We ran r²SCAN on Yb<sub>2</sub>C (P-3m1) and found that its crystal density is 8.54 g/cm3, its formation energy with respect to competing phases is 91 meV atom⁻¹, its E<sub>coh</sub> is 4.00 eV atom⁻¹ and its DOS(E<sub>F</sub>) is 1.62 per eV per atom. When K<sub>6</sub>LiCu<sub>3</sub>Si<sub>2</sub>As<sub>6</sub> (R32) is calculated with r²SCAN+rVV10, the crystal density is 3.50 g/cm3, the formation energy with respect to competing phases is 40 meV atom⁻¹ and the E<sub>coh</sub> is 3.11 eV atom⁻¹. We ran r²SCAN on Zr<sub>2</sub>BS (R-3m) and found that its crystal density is 5.68 g/cm3, its formation energy with respect to competing phases is 23 meV atom⁻¹, its E<sub>coh</sub> is 6.49 eV atom⁻¹ and its DOS(E<sub>F</sub>) is 0.31 per eV per atom. We ran r²SCAN on ScSbO<sub>4</sub> (Cmmm) and found that its crystal density is 5.38 g/cm3, its formation energy with respect to competing phases is -83 meV atom⁻¹ and its E<sub>coh</sub> is 5.54 eV atom⁻¹. We ran r²SCAN+rVV10 on amorphous As50Sb12Sn8Te30 (remark: a learned potential made the glass) and found that its volumetric mass density is 5.55 g/cm3. We ran r²SCAN+rVV10 on aluminum oxynitride glass (AlO<sub>0.766</sub>N<sub>0.49</sub>) (remark: a learned potential made the glass) and found that its mass per unit volume is 3.056 g/cm3, its Young's modulus of elasticity is 186 GPa, its mean cationic coordination number ⟨CN⟩ is 4.20, its bond length (mean) is 1.839 angstrom and its formation energy per atom is -2.43 eV atom⁻¹. When LuSc<sub>3</sub>O<sub>6</sub> (R-3) is calculated with r²SCAN, the crystal density is 5.39 g/cm3, the formation energy with respect to competing phases is 81 meV atom⁻¹ and the E<sub>coh</sub> is 7.12 eV atom⁻¹. We ran r²SCAN+rVV10 on Bi2IrVTe6 (R-3m) and found that its crystal density is 8.27 g/cm3, its formation energy with respect to competing phases is 79 meV atom⁻¹, its E<sub>coh</sub> is 3.55 eV atom⁻¹ and its DOS(E<sub>F</sub>) is 0.32 per eV per atom. We ran r²SCAN+rVV10 on ZnSi<sub>2</sub>As<sub>2</sub>Se<sub>2</sub> (P-42m) and found that its crystal density is 4.60 g/cm3 and its E<sub>coh</sub> is 3.61 eV atom⁻¹. We ran r²SCAN on V3Se4 (P63/m) and found that its crystal density is 5.19 g/cm3. We ran r²SCAN+D4 on Mo<sub>4</sub>P<sub>3</sub>Te<sub>2</sub> (P6<sub>3</sub>/mmc) and found that its crystal density is 7.63 g/cm3, its formation energy with respect to competing phases is 47 meV atom⁻¹ and its DOS(E<sub>F</sub>) is 0.29 per eV per atom. We ran GGA-PBEsol on Ag<sub>3</sub>TaS<sub>2</sub>Te<sub>2</sub> (C2) and found that its crystal density is 6.547 g/cm3, its average nearest-neighbor distance is 2.441 angstrom, its cell length a is 13.05 angstrom, its b-axis lattice constant is 5.942 angstrom, its c lattice constant is 5.961 angstrom and its conventional unit cell angle β is 115.3 degrees. When Ba<sub>6</sub>Mn<sub>5</sub>V<sub>2</sub>O<sub>3</sub>(PO<sub>4</sub>)(P<sub>2</sub>O<sub>7</sub>)<sub>5</sub> (P1) is calculated with r²SCAN+U, the crystal density is 4.20 g/cm3 and the formation energy with respect to competing phases is 18 meV atom⁻¹. We ran r²SCAN on Ge<sub>2</sub>BiSbS<sub>5</sub> (Cm) and found that its crystal density is 4.674 g/cm3, its average nearest-neighbor distance is 2.460 angstrom, its cell length a is 12.42 angstrom, its b-axis lattice constant is 5.531 angstrom, its c lattice constant is 8.712 angstrom and its conventional unit cell angle β is 130.9 degrees. We ran r²SCAN+rVV10 on HfCo<sub>2</sub>Bi (Pmma) and found that its crystal density is 11.13 g/cm3, its formation energy with respect to competing phases is 95 meV atom⁻¹, its E<sub>coh</sub> is 4.97 eV atom⁻¹ and its DOS(E<sub>F</sub>) is 0.61 per eV per atom. When Ca<sub>3</sub>Ni<sub>4</sub>Sn<sub>4</sub> (I-43m) is calculated with r²SCAN, the crystal density is 5.99 g/cm3. When SrAgSi<sub>3</sub> (I4mm) is calculated with GGA-PBEsol, the crystal density is 4.835 g/cm3, the average nearest-neighbor distance is 2.661 angstrom, the cell length a is 4.358 angstrom, the c lattice constant is 10.12 angstrom and the avg. NN distance at the Ag site (5 neighbors) is 2.538 angstrom. When ordered Ba<sub>0.5</sub>Ca<sub>0.5</sub>ZnBi<sub>2</sub> (Imma) is calculated with GGA-PBEsol, the crystal density is 8.407 g/cm3, the average nearest-neighbor distance is 3.069 angstrom, the cell length a is 6.585 angstrom, the b-axis lattice constant is 6.611 angstrom, the c lattice constant is 20.77 angstrom and the avg. NN distance at the Zn site (12 neighbors) is 3.212 angstrom. When amorphous In44Ga30Zr26 oxide is calculated with r²SCAN+rVV10 (remark: a learned potential made the glass), the mass per unit volume is 5.961 g/cm3, the Young's modulus of elasticity is 117.430 GPa, the mean cationic coordination number ⟨CN⟩ is 5.449, the bond length (mean) is 2.078 angstrom and the formation energy per atom is -2.383 eV atom⁻¹. We ran r²SCAN on WTa<sub>2</sub>Co (R-3m) and found that its crystal density is 15.77 g/cm3, its average nearest-neighbor distance is 2.669 angstrom, its cell length a is 2.893 angstrom, its c lattice constant is 26.35 angstrom and its avg. NN distance at the Ta site (12 neighbors) is 2.827 angstrom. We ran r²SCAN+rVV10 on Cu2Ta2Se5 (P21/m) and found that its crystal density is 8.06 g/cm3, its formation energy with respect to competing phases is 52 meV atom⁻¹, its E<sub>coh</sub> is 4.94 eV atom⁻¹ and its DOS(E<sub>F</sub>) is 0.24 per eV per atom. When Ni<sub>2</sub>Pt<sub>3</sub> (P-1) is calculated with r²SCAN, the crystal density is 17.03 g/cm3, the formation energy with respect to competing phases is 40 meV atom⁻¹, the E<sub>coh</sub> is 5.36 eV atom⁻¹ and the DOS(E<sub>F</sub>) is 0.83 per eV per atom. We ran r²SCAN+rVV10 on TiHfO<sub>x</sub> glass (Ti:Hf = 85:15) (remark: a learned potential made the glass) and found that its volumetric mass density is 4.77 g/cm3. When Zr2WSe7 (P1) is calculated with r²SCAN+rVV10, the crystal density is 6.59 g/cm3, the formation energy with respect to competing phases is 50 meV atom⁻¹ and the E<sub>coh</sub> is 5.03 eV atom⁻¹.